{"formula": "RbIn", "sg": "Fd-3m", "xc": "DFT (PBEsol)", "Poisson's ratio (Hill)": 0.283, "vL (polycrystal) [km/s]": 2.344, "isotropic aggregate VS [km/s]": 1.291, "θD from the mean sound velocity [K]": 132.5}
{"formula": "CsNaS", "sg": "P4/nmm", "xc": "PET-MAD-S 1.6 (machine-learned potential)", "κl,avg (300 K) [W/(m K)]": 1.546, "κL (⊥ c, 300 K) [W/(m K)]": 1.700, "lattice thermal conductivity in the c direction at 300 K [W/(m K)]": 1.240, "average κL at 300 K (isotopically pure) [W/(m K)]": 1.548}
{"formula": "Sr3Ag2", "sg": "R-3", "xc": "r2SCAN+rVV10", "spin polarization of the current (negative for minority spin) [%]": 0.0, "RMS Fermi velocity vF,rms [10⁵ m/s]": 3.48, "minimum directional plasma frequency [eV]": 2.15, "ρλ figure of merit [10⁻¹⁶ Ω m²]": 32.8, "ρ × λ (best axis) [10⁻¹⁶ Ω m²]": 26.3, "ρλ along the worst axis [10⁻¹⁶ Ω m²]": 37.4}
{"formula": "AlBP2", "sg": "R3m", "case": "-1% uniaxial strain along [11-20]", "xc": "DFT (PBEsol)", "V/N [Å³/atom]": 15.8}
{"formula": "CePt", "sg": "Pm-3m", "xc": "DFT (PBE)", "largest atomic magnetic moment [μ_B]": 0.80, "μ_0M_s [T]": 0.24, "absolute value of the spin polarization at EF [%]": 71, "min(E_non-FM) − EFM [meV per magnetic atom]": 19}
{"formula": "TaNiOs2", "sg": "Cmcm", "xc": "DFT (r2SCAN)", "density [g/cm3]": 18.40, "cohesive energy Ec [eV atom⁻¹]": 7.46, "D(EF) [per eV per atom]": 0.52}
{"formula": "KBa2GdO4", "sg": "P-421c", "xc": "r2SCAN+rVV10", "remark": "the magnetic order is undecided", "magnetic moment [μB per atom]": 0.88}
{"formula": "O on a fourfold site next to Sn and Nb in Y2O3 at a relative chemical potential Δμ(O) of −3 eV", "xc": "VASP (PBEsol, Makov-Payne)", "remark": "Fermi level 2 eV below the conduction edge", "formation energy E_f [eV]": -0.180}
{"formula": "strontium hexafluorosilicate", "sg": "R-3m", "xc": "PBE0", "ΔEf [eV atom⁻¹]": -3.68}
{"formula": "CsGeF5", "sg": "Fmm2", "xc": "DFT (PBE)", "density [g/cm3]": 2.06, "ΔE vs. competing phases [meV atom⁻¹]": 12, "cohesive energy Ec [eV atom⁻¹]": 4.07}
{"formula": "(11-20) zinc tin nitride surface", "sg": "P3m1", "case": "3.4-Å-thick slab", "xc": "RPBE", "conduction band minimum below the vacuum level [eV]": 4.05}
{"formula": "infinite-layer SrFeO2", "sg": "P4/mmm", "case": "start: r²SCAN", "xc": "spin-polarised G0W0 from r2SCAN (with PBE+U's spin-orbit coupling added)", "spin–orbit-corrected G₀W₀(r²SCAN) bandgap [eV]": 0.93, "exchange splitting of the conduction band edge from G0W0 on top of r2SCAN including spin-orbit coupling [eV]": 0.00, "spin-orbit-corrected offset of the lowest empty d level above EC in single-shot GW starting from r2SCAN [eV]": 1.66}
{"formula": "Sr2H2(BH4)I", "sg": "R3m", "xc": "DFT (r2SCAN)", "density [g/cm3]": 2.97, "cohesive energy Ec [eV atom⁻¹]": 3.19}
{"formula": "K6ZnS4", "sg": "P63mc", "xc": "r2SCAN+rVV10", "ΔEf [eV atom⁻¹]": -1.29}
{"formula": "SrMg(CO3)2", "sg": "R-3", "xc": "DFT (r2SCAN)", "r2SCAN high-frequency relative permittivity": 2.60}
{"formula": "rutile-type rhodium dioxide", "xc": "DFT (PBEsol)", "DOS near EF (about ±0.2 eV) [states/eV per atom]": 0.602}